## 1T-HfSe2 in P-3m1
rVV10 results
unit-cell volume: 77.30 Å³
number of atoms in the cell: 3